Computed values

With r2SCAN+rVV10 with HSE06 band edges, we obtain for InSb(110) covered by tetragonal PbTiO3(100) a valence band offset (film relative to the substrate) of -1.79 eV and a conduction band offset (film relative to the substrate) of 0.98 eV.
Calculations on Ta3Cr5 (Cmmm) (-1.5% uniaxial strain along [010]) with PET-OMAD-S (machine-learned potential) yield an average volume per atom of 13.5 Å3/atom.
Calculations on lanthanum cobalt silicide (LaCoSi2) (R-3m) with r2SCAN meta-GGA yield a bulk modulus of 122 GPa.
Calculations on Cu3CoF8 (P1) with HSE06 hybrid DFT yield a calculated smallest direct gap of 2.89 eV.
With r2SCAN meta-GGA, we obtain for the Sr-Ca-Rh compound SrCa3Rh (Pm-3m) a reflectivity (450 nm) of 47 %, a reflectivity (550 nm) of 51 %, a reflectivity (633 nm) of 54 % and a reflectivity (650 nm) of 55 %.
With r2SCAN meta-GGA, we obtain for the Ba-Mg-Cu compound BaMg2Cu2 (C2/m) a 46 component of the elastic stiffness tensor in Voigt notation of -4.2 GPa.
With SevenNet-0 (machine-learned potential), we obtain for the Ga-Sn compound Ga8Sn (I4/mmm) (remark: without LO-TO splitting) a highest phonon wavenumber at q = 0 (without LO–TO splitting) of 116 cm⁻¹.
With DFT-LDA, we obtain for MoCl3 (Pm-3m) a DOS near EF (about ±0.2 eV) of 1.095 states/eV per atom and an average vF of 4.185 10⁵ m/s.
With r2SCAN meta-GGA, we obtain for the Nb-Rh-Pd compound Nb3Rh4Pd (Pmma) a principal EFG component Vzz at the Pd site of -5.77 ×10²¹ V/m², an EFG asymmetry (Pd) of 0.28, an absolute value of eQV_zz/h at the palladium nucleus of 92.1 MHz and a highest Pd NQR frequency of 27.2 MHz.
With BEEF-vdW against the same mixture, we obtain for Ca1 Cd3 Na4 O10 Zr2 (P-1) (compare: mixture) a ΔE vs. competing-phase mixture (BEEF-vdW) of 25 meV/atom.
With r2SCAN meta-GGA, we obtain for Ce1 Ge1 Pt2 Si1 (P4/nmm) a plasma frequency of 3.61 eV, a √⟨v_F²⟩ of 3.86 ×10⁵ m/s, a bulk resistivity × electron mean free path of 16.6 ×10⁻¹⁶ Ω m², a smallest principal plasma frequency of 2.02 eV, a largest principal plasma frequency of 4.18 eV and a ρ0λ along the best axis of 12.8 ×10⁻¹⁶ Ω m².
Calculations on AgAu5In2 (Pmm2) with MACE-MPA-0 (machine-learned potential) yield a VRH shear modulus G of 15.02 GPa, an aggregate Young's modulus Y (VRH) of 42.88 GPa, a VRH Poisson's ratio of 0.427, a longitudinal sound speed in the polycrystalline material of 2.852 km s⁻¹, a polycrystalline transverse sound velocity of 1.019 km s⁻¹ and a Debye temperature from elastic wave velocities of 129.2 K.
With r2SCAN+rVV10 with HSE06 band edges, we obtain for Si(111) covered by PbF2(111) a valence band offset (film relative to the substrate) of -2.96 eV and a conduction band offset (film relative to the substrate) of 1.35 eV.
With HSE12s, we obtain for zeta-V4C3 a calculated band-gap energy of 0.00 eV.
Calculations on barium zinc phosphide (Ba2Zn2P3) (C2/m) (absolute temperature 300 K) with r2SCAN+rVV10 yield a median phonon group velocity (heat-carrying modes, κ_max direction) of 1.7 km s⁻¹ and a median relaxation time τ of the heat carriers in the direction of maximum thermal conductivity of 4.8 ps.
With HSE06 hybrid DFT, we obtain for perovskite YRuO3 an electronic dielectric constant of 6.46, a refractive index of 2.54, a refractive index anisotropy (Δn) of 0.059, a below-gap reflectance of 0.190 and an electronic contribution to the polarizability of 8.81 Å³ per formula unit.